First-principles data

Ra2YCu2CoO7 (Pmmm); r2SCAN+U; Cu spin moment magnitude (with SOC): 0.58 μB; Co spin moment magnitude (with SOC): 1.69 μB
Li3BC2 (Cm, No. 8); vdW-DF-cx; net magnetization: 0.00 μB per atom
TlP4N7 (Pmn21); r2SCAN; N 2p orbital occupancy per atom: 4.3; DOS-weighted average of E − E_VBM over occupied N 2p states: -4.18 eV
BiSnSr2P (P21/m, No. 11); HSE06 + SOC; undoped Seebeck coefficient along the third-best conducting direction at room temperature: -96 μV/K; undoped Seebeck coefficient along the third-best conducting direction at 600 K: -69 μV/K; undoped Seebeck coefficient along the third-best conducting direction at 900 K: -68 μV/K
PdAu2 (Fmmm); PET-OMat-S (machine-learned potential); atomic volume: 17.0 A^3/atom
InKSe2 (C2/c, No. 15); RPBE; formation energy from the elements: -0.90 eV per atom
Tl3AsS3 (R3m, No. 160); r2SCAN+rVV10; hole eff. mass (ab plane): 1.3 m_e; m_h* along c: 0.38 m_e
tetragonal GeO2(110)/ThO2(110) junction; r2SCAN+rVV10; separation work: 0.45 J m-2; closest atomic contact across the interface: 2.71 angstrom; interface dipole potential step ΔV: 0.55 eV
MnCs2P2Se6 (P21/c, No. 14); r2SCAN+rVV10; band gap pressure coefficient: -60.7 meV/GPa; computed band-gap deformation potential dE_g/d ln V: 1.12 eV; computed rate of change of the minimum vertical gap with the natural logarithm of volume: 1.08 eV; slope of ln(magnetic moment) vs. ln(volume): 0.03; K: 18.4 GPa
B1 tantalum carbide; SCAN; lattice parameter a: 4.443 angstrom [expt.: a = 4.456 Å]
Ga2SeS (R3m, No. 160), -1% biaxial strain in the (0001) plane; LDA; computed minimum direct band gap: 1.336 eV
C14H10N2 (P21/c, No. 14), at 1 GPa; B3PW91; computed minimum direct band gap: 3.775 eV
Pd6La2Sb (C2/m, No. 12); r2SCAN; shear modulus of elasticity: 28.3 GPa; E-modulus: 78.5 GPa; Poisson ratio: 0.39; ρ: 9.55 g/cm^3; K: 116 GPa; elastic anisotropy (universal index): 0.49
InCaBr3 (Cmcm, No. 63), n-type conduction; r2SCAN + SOC; largest ratio of power factor to scattering time at room temperature with a thermopower of at least 100 μV/K in magnitude: 13 ×10¹⁰ W/(m K² s)
MgIn2IrO6 (R3); r2SCAN shifted to the HSE06 gap; computed onset–gap separation (E_onset − E_gap): 0.12 eV; threshold energy for direct absorption of 10 per micrometer: 1.76 eV; maximum theoretical PV efficiency for a 0.5-micrometer-thick absorber (direct absorption only): 25.0 %
ErSm2K3O6 (C2/m, No. 12); HSE06 (remark: 4f levels left out); computed smallest direct gap: 5.47 eV